| Formula | Space group | Theory | d_NN(Ga–Ga) [angstrom] | Distance between the nearest titanium and gallium atoms [angstrom] | Distance between the nearest scandium and titanium atoms [angstrom] |
|---|---|---|---|---|---|
| ScTi5Ga6 | C2/m | DFT (r2SCAN) | 2.74 | 2.78 | 2.83 |